Simulation summary

* Na2CaWF8 (space group Pmmm, no. 47): r2SCAN+U magnetization 0.16 T